InGaN2 (space group P-4m2), -1% isotropic strain within the (110) plane | DFT (PBEsol) | Hill-averaged shear modulus GH: 72.62 GPa | E_VRH: 189.8 GPa | strain energy Es: 1.640 meV per atom | mean in-plane stress σ∥ (positive = tensile): -1.946 GPa | Voigt-Reuss-Hill Poisson ratio ν_VRH: 0.307
delafossite CuScO2 (space group R-3m) | DFT-LDA | Hill-averaged shear modulus GH: 47.96 GPa | E_VRH: 131.0 GPa | C11: 234.5 GPa | C12: 79.50 GPa | C13: 121.4 GPa
CaAl2Se4 (space group I-4) | DFT (PBEsol) | Hill-averaged shear modulus GH: 15.61 GPa | E_VRH: 39.70 GPa | C11: 74.68 GPa | C12: 17.05 GPa | C13: 20.92 GPa
inverse perovskite Ba3PbO | DFT (PBEsol) | Hill-averaged shear modulus GH: 26.65 GPa | E_VRH: 65.35 GPa | C11: 73.13 GPa | C12: 23.11 GPa | C44: 27.80 GPa | Voigt-Reuss-Hill Poisson ratio ν_VRH: 0.226
Ba3ZrTiSnO9 (space group Amm2) | rigid-ion Morse (force field) | Hill-averaged shear modulus GH: 94.43 GPa | E_VRH: 237.8 GPa | highest Γ-point phonon frequency of the simulation cell: 872.4 cm⁻¹
MgZr2N3Cl (space group P4/mmm) | r2SCAN meta-GGA | Hill-averaged shear modulus GH: 68.00 GPa | E_VRH: 179.3 GPa | C11: 385.0 GPa | C12: 72.80 GPa | C13: 52.80 GPa | C33: 359.1 GPa
chalcopyrite CuAlS2 (space group I-42d) | DFT (PBEsol) | Hill-averaged shear modulus GH: 35.92 GPa | E_VRH: 95.23 GPa | C11: 119.7 GPa | C12: 74.05 GPa | C13: 77.06 GPa
TiNbMoAl (space group F-43m), using the TiNbMoRu cell parameters | SevenNet-0 (machine-learned potential) | Hill-averaged shear modulus GH: 21.00 GPa | E_VRH: 60.63 GPa | C11: 193.4 GPa | C12: 170.6 GPa | C44: 31.56 GPa | Voigt-Reuss-Hill Poisson ratio ν_VRH: 0.443
TaW2 (space group Fmmm) | PET-OMAD-S (machine-learned potential) | Hill-averaged shear modulus GH: 90.33 GPa | E_VRH: 242.1 GPa | Voigt-Reuss-Hill Poisson ratio ν_VRH: 0.340 | vL (polycrystal): 4.471 km/s | transverse sound velocity vt of the polycrystalline aggregate: 2.200 km/s | θD^el: 290.2 K
CsCl-type CsBr (space group Pm-3m) | PET-OMAD-S (machine-learned potential) | Hill-averaged shear modulus GH: 9.07 GPa | E_VRH: 22.76 GPa | C11: 30.14 GPa | C12: 8.05 GPa | C44: 7.96 GPa | highest Γ-point phonon frequency of the simulation cell: 73.48 cm⁻¹ [experiment: shear modulus 8.8 GPa, Young's modulus 22 GPa, C11 30.7 GPa (CsCl type, single crystal, 298 K), C12 8.4 GPa (CsCl structure, single crystal, 298 K, adiabatic, ultrasonic), C44 7.5 GPa (CsCl structure, single crystal, 298 K, adiabatic, ultrasonic)]
CaSiF6 (space group Fm-3m) | vdW-DF-C09 | Hill-averaged shear modulus GH: 27.64 GPa | E_VRH: 73.21 GPa | C11: 187.6 GPa | C12: 10.42 GPa | C44: 9.19 GPa
Sc2InAlN4 (space group Cmmm) | PET-OMat-S (machine-learned potential) | Hill-averaged shear modulus GH: 131.7 GPa | E_VRH: 321.8 GPa | Voigt-Reuss-Hill Poisson ratio ν_VRH: 0.222 | vL (polycrystal): 8.300 km/s | transverse sound velocity vt of the polycrystalline aggregate: 4.963 km/s | θD^el: 731.5 K
GeSi3 (space group Fmm2) | DFT (PBEsol) | Hill-averaged shear modulus GH: 42.14 GPa | E_VRH: 107.5 GPa | Voigt-Reuss-Hill Poisson ratio ν_VRH: 0.275 | HV (empirical estimate): 6.364 GPa | vL (polycrystal): 6.744 km/s | transverse sound velocity vt of the polycrystalline aggregate: 3.755 km/s
SrZnAsF (space group P4/nmm) | PET-OMAD-S (machine-learned potential) | Hill-averaged shear modulus GH: 31.16 GPa | E_VRH: 78.98 GPa | C11: 123.5 GPa | C12: 25.77 GPa | C13: 36.96 GPa | C33: 73.37 GPa
ZrPtGe (space group F-43m) | PET-OMAD-S (machine-learned potential) | Hill-averaged shear modulus GH: 58.60 GPa | E_VRH: 155.4 GPa | C11: 206.5 GPa | C12: 119.5 GPa | C44: 71.54 GPa | Voigt-Reuss-Hill Poisson ratio ν_VRH: 0.326
Bi2RuFeO6 (space group R3) | MACE-MPA-0 (machine-learned potential) | Hill-averaged shear modulus GH: 37.69 GPa | E_VRH: 97.21 GPa | C11: 121.8 GPa | C12: 51.61 GPa | C13: 56.87 GPa | C33: 119.3 GPa
In3AlSb4 (space group P-43m) | DFT (PBEsol) | Hill-averaged shear modulus GH: 22.36 GPa | E_VRH: 57.56 GPa | C11: 65.24 GPa | C12: 35.02 GPa | C44: 29.08 GPa | Voigt-Reuss-Hill Poisson ratio ν_VRH: 0.287
Ru2RhPt (space group I4/mmm) | SevenNet-l3i5 (machine-learned potential) | Hill-averaged shear modulus GH: 90.42 GPa | E_VRH: 244.9 GPa | C11: 354.8 GPa | C12: 254.7 GPa | C13: 229.8 GPa | C33: 383.5 GPa
V2CN (space group P-6m2) | PET-OMat-S (machine-learned potential) | Hill-averaged shear modulus GH: 86.96 GPa | E_VRH: 233.4 GPa | Voigt-Reuss-Hill Poisson ratio ν_VRH: 0.342 | vL (polycrystal): 8.436 km/s | transverse sound velocity vt of the polycrystalline aggregate: 4.131 km/s | θD^el: 632.4 K
rhombohedral CsGeBr3 (space group R3m) | DFT (PBEsol) | Hill-averaged shear modulus GH: 11.10 GPa | E_VRH: 26.77 GPa | C11: 33.95 GPa | C12: 8.81 GPa | C13: 8.10 GPa
Co2Ni5Al7 (space group P2/m) | MACE-MPA-0 (machine-learned potential) | Hill-averaged shear modulus GH: 79.84 GPa | E_VRH: 207.9 GPa
Pd3Cu3Sn2 (space group P-6m2) | MACE-MPA-0 (machine-learned potential) | Hill-averaged shear modulus GH: 38.69 GPa | E_VRH: 104.3 GPa | C11: 158.6 GPa | C12: 86.08 GPa | C13: 86.55 GPa | C33: 192.3 GPa
MgZn2O3 (space group P3m1), +1.5% uniaxial strain along [0001] | DFT (PBEsol) | Hill-averaged shear modulus GH: 41.46 GPa | E_VRH: 112.7 GPa | C11: 209.0 GPa | C12: 104.4 GPa | C13: 85.67 GPa
ScInN2 (space group R-3m), +2.4% isotropic strain within the (10-10) plane | DFT (PBEsol) | Hill-averaged shear modulus GH: 94.66 GPa | E_VRH: 238.7 GPa | strain energy Es: 15.73 meV per atom | mean in-plane stress σ∥ (positive = tensile): 8.475 GPa | Voigt-Reuss-Hill Poisson ratio ν_VRH: 0.261